- AlB₄Ca in Cmmm: DFT-r2SCAN total magnetic moment 0.00 μB per formula unit